Sr2InVO6 (Fm-3m); DFT (r2SCAN); compression modulus: 167 GPa
NaNiPaSe3 (Cmcm); DFT (r2SCAN); hole mass along the a-axis: 0.97 m0; hole eff. mass (c direction): 12 m0